First-principles data

Li(Mg) (next to 8 Mg and 6 Zn) in Mg₄Zn₃ (space group R3̄) (1 out of 16) was studied in r2SCAN, where its density of states within about 0.4 eV of the Fermi level equals 0.279 states/eV per atom.
Within r2SCAN + SOC, TiP-type HfP (space group P63/mmc) (remark: The undoped crystal's own electrons and holes change the coefficient by 10 μV/K or more up to 10²¹ per cm³ at 300 K, up to 10²¹ at 600 K and up to 10²¹ at 900 K, and the second set's often at heavier doping and lower temperature too. Those values, of which some even have their sign reversed, hang on the overlap, and on giving electrons and holes the same relaxation time. r2SCAN can close a real gap) is found to have a undoped Seebeck coefficient (a, 300 K) of -13 μV/K, a undoped Seebeck coefficient (a, 600 K) of -20 μV/K, a undoped Seebeck coefficient (a, 900 K) of -20 μV/K, a undoped Seebeck coefficient (c, 300 K) of -32 μV/K, a undoped Seebeck coefficient (c, 600 K) of -52 μV/K and a undoped Seebeck coefficient (c, 900 K) of -59 μV/K.
Within r2SCAN, PbCd₄Se₅ (space group Imm2) ([100], [010] shear strain component = +5.4%) is found to have an energy relative to the unstrained cell of 1.798 meV/atom and a shear stress of 0.349 GPa.
F on O's site in MgSn2O3 (space group Pnma) (site 4c at 0.04 0.25 0.27, in the growth that favours it most) was studied in r2SCAN with HSE06 band edges (remark: further charges may be stable), where its formation energy with Fermi level at valence band top (charge +1) equals 0.06 eV and its formation energy with Fermi level at valence band top (charge -3) equals 6.22 eV.
Within anisotropic Eliashberg theory in r2SCAN, NaC6 (space group P2/m) (spin-orbit: if heavy) is found to have a superconducting temperature by anisotropic Eliashberg theory in r2SCAN, with any correction for spin-orbit coupling of 40.6 K.
Zr₂FeGe₂ (space group P4/mbm) was studied in r2SCAN, where its interband ε2 (3 eV) equals 13 and its interband ε2 (5 eV) equals 12.
P-type conduction in monoclinic indium monoselenide was studied in r2SCAN + SOC, where its Seebeck coefficient at 600 K (doping 1e+18 per cm³) equals 550 μV/K, its Seebeck coefficient at 600 K (doping 1e+19 per cm³) equals 354 μV/K, its Seebeck coefficient at 600 K (doping 1e+20 per cm³) equals 178 μV/K and its Seebeck coefficient at 600 K (doping 1e+21 per cm³) equals 71 μV/K.
Within LDA, Sr₂TeI₂ (space group P3̄m1) (under biaxial strain of +2% in the (0001) plane, other dimensions fixed) is found to have an energy relative to the unstrained cell of 4.147 meV/atom and a mean in-plane stress, positive in tension of 0.931 GPa.
P-type conduction in In₂Te₂Se (space group I4₁md) was studied in HSE06 + SOC, where its highest power factor over relaxation time (with a coefficient of at least 100 microvolt per K, 300 K) equals 5.9 ×10¹⁰ W/(m K² s).
Within TM, Sc3PdPt2Sn3 (space group P-62m) is found to have a calculated band gap of 0.00 eV.
Within r2SCAN, Y₃Ir₈Zn (space group R3m) is found to have a states at Fermi level with spin-orbit coupling of 0.86 per eV per atom and a cohesive energy with spin-orbit coupling of 6.04 eV/atom.
Within HSEsol, TaNi₅ (space group F4̄3m) (uniaxially strained by -2.4% along [111]) is found to have a volume of 11.1 Å³ per atom.
Within PBEsol, YSc₂InN₄ (space group Pmmm) is found to have a bulk modulus of 191 GPa.
BaAu6In4 (space group P-6) was studied in r2SCAN, where its electrons per atom (filled shells, Ba 5p) equals 6.0, its band centre from the Fermi level (filled shells, Ba 5p) equals -13.75 eV, its electrons per atom (filled shells, Au 5d) equals 9.7, its band centre from the Fermi level (filled shells, Au 5d) equals -4.69 eV, its electrons per atom (filled shells, In 5s) equals 1.4 and its band centre from the Fermi level (filled shells, In 5s) equals -5.56 eV.
A two-dimensional crystal of GeSbTe₃ (space group R3̄) (2 ML) was studied in r2SCAN+D3(BJ)-ATM, where its surface electron affinity equals 4.20 eV.
Within HSE06 + SOC, p-type conduction in Sr₂TaO₃N (space group Cmcm) is found to have a Seebeck coefficient at 900 K (doping 1e+18 per cm³) of 629 μV/K, a Seebeck coefficient at 900 K (doping 1e+19 per cm³) of 430 μV/K, a Seebeck coefficient at 900 K (doping 1e+20 per cm³) of 233 μV/K and a Seebeck coefficient at 900 K (doping 1e+21 per cm³) of 63 μV/K.